Calculated properties

compound	symmetry	case	theory	remark	result	experimental value
Au3O2Rb9	P-3m1, trigonal	-	r²SCAN	-	volume 37.1 Å³/atom	-
AtBa2HO	C2/m, monoclinic	-	r²SCAN+rVV10	-	highest phonon frequency 967 cm-1; highest longitudinal phonon frequency at gamma 952 cm-1; mean phonon frequency 265 cm-1; Debye temperature of the mean phonon frequency 508 K; widest phonon gap 244 cm-1; zero point energy 49.3 meV/atom	-
a-IGTO (Sn:In:Ga = 63:29:8)	-	-	r²SCAN+rVV10	a learned potential made the glass	harmonic heat capacity (100 K) 0.158 J/(g K); harmonic heat capacity (150 K) 0.235 J/(g K); harmonic heat capacity (200 K) 0.296 J/(g K); harmonic heat capacity (250 K) 0.341 J/(g K); harmonic heat capacity (300 K) 0.374 J/(g K); harmonic heat capacity (400 K) 0.416 J/(g K)	-
Ba2MnS4	Pnma, orthorhombic	-	r²SCAN+rVV10	-	log moment slope with log volume 0.21; hydrostatic bulk modulus 42.3 GPa	-
CoRhV6	Pm-3, cubic	-	r²SCAN	metallic, and in good metals electrons carry most of the heat	electronic thermal conductivity by Wiedemann Franz at 300 K 30 W/(m K); bulk over shear modulus 1.94; longitudinal sound speed 7.05 km/s; transverse sound speed 3.90 km/s; mean sound speed 4.34 km/s; Debye temperature 552 K; minimum lattice thermal conductivity 1.5 W/(m K)	-
As2S2Se	P2_1/c, monoclinic	-	r²SCAN with spin–orbit coupling	The undoped crystal's own electrons and holes change the coefficient by 10 μV/K or more up to 10¹⁸ per cm³ at 900 K, and the second set's often at heavier doping and lower temperature too. Those values hang on the gap, and on giving electrons and holes the same relaxation time. r2SCAN usually makes a gap too narrow. HSE06 gives these bands a gap of 1.80 eV	undoped Seebeck coefficient (best conducting, 600 K) -697 μV/K; undoped Seebeck coefficient (best conducting, 900 K) -514 μV/K	-
MnO8PbS2	P4_32_12, tetragonal	-	r²SCAN+U	-	Neel temperature 3.7 K; mean field temperature 8.6 K; Curie Weiss temperature -9.2 K; magnon bandwidth 0.92 meV	-
Rb7Mn12Sb12	C2/m	-	r²SCAN+rVV10	-	plasma frequency 1.17 eV; rms Fermi velocity 5.50 ×10⁵ m/s; resistivity times mean free path 206 ×10⁻¹⁶ Ω m²; lowest plasma frequency 0.05 eV; highest plasma frequency 2.02 eV; resistivity times mean free path along best axis 68.7 ×10⁻¹⁶ Ω m²	-
(10-12) Ag2SrTe2 surface	P-3m1, trigonal	Te termination above Ag, from the bulk band edges	HSE	-	surface electron affinity 3.22 eV	-
AgCsO	I4/mmm, tetragonal	-	r²SCAN+rVV10 and r²SCAN	-	strongest infrared line 504 cm-1; strongest infrared line's intensity 525 km/mol; total infrared intensity 702 km/mol; highest polar longitudinal frequency 545 cm-1	-
Ba2CPNI2	Cm	-	DD-RSH-CAM	-	onset of strong absorption (10 per μm) 4.488 eV; reflectance at 589 nm 10.97 %; refractive index at 589 nm 1.990; extinction coefficient at 589 nm 0.000; refractive index at 193 nm 2.180; extinction coefficient at 193 nm 0.881	-
HfF4	P21/c	-	r²SCAN	-	shear modulus 46.8 GPa; Young's modulus 123 GPa; Poisson ratio 0.31; density 7.17 g/cm³; hydrostatic bulk modulus 105 GPa; universal anisotropy index 2.2	HfF4 (C2/c): density = 7.1 g/cm³
MnP-type nickel monosilicide	Pnma, orthorhombic	+1.8% shear strain between [001] and [100]	OFR2	-	density of states within about 0.2 eV of the Fermi level 0.276 states/eV per atom; energy relative to the unstrained cell 1.737 meV/atom; shear stress 2.594 GPa	-
CrN4Zn3	I-42m, tetragonal	-	r²SCAN	-	energy of formation -0.25 eV/atom	-
BaMgZn2	Fm-3m, cubic	-	GGA-PBEsol	-	density of states within about 0.2 eV of the Fermi level 0.614 states/eV per atom; mean Fermi velocity 4.119 10⁵ m/s; shear modulus (Hill average) 11.24 GPa; Young's modulus (Hill average) 30.48 GPa; elastic constant C11 55.12 GPa; elastic constant C12 25.28 GPa	-
Zn2TeSe	R3m	-	r²SCAN+rVV10	-	energy above hull 31 meV/atom; cohesive energy 2.79 eV/atom; density 5.55 g/cm³; formation energy with spin-orbit coupling -0.645 eV/atom	-